DFT results

- Al$_3$PAsSb in Cm, +6.75% [010]/[001] shear strain: LDA energy relative to the unstrained cell 13.64 meV/atom, shear stress 2.737 GPa
- In$_7$Pb$_5$ in Pmm2, biaxially strained by +0.75% in the (001) plane: PBEsol (remark: doubtful) energy relative to the unstrained cell 0.486 meV/atom
- B1 GaN, biaxially strained by +1.5% in the (110) plane: LDA energy relative to the unstrained cell 6.873 meV/atom, mean in-plane stress, positive in tension 8.197 GPa
- ZrAl3-type Pd$_3$In in I4/mmm, biaxially strained by -2% in the (100) plane: r2SCAN energy relative to the unstrained cell 8.594 meV/atom, mean in-plane stress, positive in tension -4.434 GPa
- TiCoGe in P-62m, -0.8% uniaxial strain along [0001]: SevenNet-0 (machine-learned potential) energy relative to the unstrained cell 0.208 meV/atom, uniaxial stress, positive in tension -0.600 GPa
- CaPb2SnTe4 in P2/m, -1.2% uniaxial strain along [001]: optPBE-vdW energy relative to the unstrained cell 0.673 meV/atom, uniaxial stress, positive in tension -0.507 GPa
- TaP in I4$_1$md, uniaxial [001] strain of -2%: HSE06 energy relative to the unstrained cell 4.806 meV/atom, uniaxial stress, positive in tension -4.920 GPa
- SrZnBiF in P4/nmm, biaxially strained by +1% in the (001) plane: r²SCAN+SOC energy relative to the unstrained cell 1.168 meV/atom, mean in-plane stress, positive in tension 0.808 GPa
- ScNiCr2O6 in R3, -1.2% uniaxial strain along [11-20]: MACE-MPA-0 (machine-learned potential) energy relative to the unstrained cell 1.049 meV/atom, uniaxial stress, positive in tension -2.651 GPa
- ceria (CeO2) in Fm-3m, -1.5% uniaxial strain along [001]: SOGGA energy relative to the unstrained cell 3.045 meV/atom, uniaxial stress, positive in tension -4.708 GPa
- K$_2$BeGeTe$_4$ in I-4, +3% (001) biaxial strain, out-of-plane dimension fixed: PBEsol energy relative to the unstrained cell 11.25 meV/atom, mean in-plane stress, positive in tension 1.686 GPa
- LiNbO3-type LiTaO$_3$, uniaxial [0001] strain of +3%: PBEsol energy relative to the unstrained cell 6.494 meV/atom, uniaxial stress, positive in tension 6.673 GPa
- Ca$_2$CdIBr$_5$ in Cm, uniaxial [010] strain of +1.2%: r²SCAN+D3(BJ) energy relative to the unstrained cell 0.527 meV/atom, uniaxial stress, positive in tension 0.435 GPa
- rhombohedral Sb in R-3m, -0.5% biaxial strain in the (11-20) plane: LDA energy relative to the unstrained cell 0.420 meV/atom, mean in-plane stress, positive in tension -0.451 GPa
- ScCo$_3$B$_2$ in P6/mmm, uniaxial [11-20] strain of +2%: MACE-MPA-0 (machine-learned potential) energy relative to the unstrained cell 3.572 meV/atom, uniaxial stress, positive in tension 5.544 GPa
- ScBi$_3$Sb$_2$Te$_9$ in P3m1, uniaxial [11-20] strain of +0.5%: SevenNet-l3i5+D3(BJ) (machine-learned potential) energy relative to the unstrained cell 0.086 meV/atom, uniaxial stress, positive in tension 0.168 GPa
- BaCa2Sn in Cmcm, +1.6% biaxial strain in the (001) plane: HISS energy relative to the unstrained cell 2.805 meV/atom, mean in-plane stress, positive in tension 0.656 GPa
- ZnS in P3m1, biaxially strained by +1% in the (10-10) plane: PET-MAD-S 1.6 (machine-learned potential) energy relative to the unstrained cell 1.736 meV/atom, mean in-plane stress, positive in tension 1.363 GPa
- Ca$_4$Co$_3$Ir$_3$Pb$_2$ in R-3m, biaxially strained by +1% in the (0001) plane: SevenNet-0 (machine-learned potential) energy relative to the unstrained cell 1.923 meV/atom, mean in-plane stress, positive in tension 1.560 GPa
- Pb5SnS5Se in Pm, +1% uniaxial strain along [100]: PBEsol energy relative to the unstrained cell 0.422 meV/atom, uniaxial stress, positive in tension 0.576 GPa
- Ga$_3$AlP$_2$As$_2$ in P3m1, uniaxial [1-100] strain of +2.4%: r2SCAN energy relative to the unstrained cell 5.127 meV/atom, uniaxial stress, positive in tension 3.175 GPa
- Sc3CoRh2Pt6 in C2/m, -3.6% biaxial strain in the (001) plane: r2SCAN (remark: doubtful) energy relative to the unstrained cell 58.83 meV/atom
- chalcopyrite CuGaS2 in I-42d, +1.5% biaxial strain in the (001) plane, other dimensions held: PBEsol energy relative to the unstrained cell 4.712 meV/atom, mean in-plane stress, positive in tension 2.663 GPa
- AuIn2 in Fm-3m, -1.5% biaxial strain in the (110) plane: LDA (remark: doubtful) energy relative to the unstrained cell 1.923 meV/atom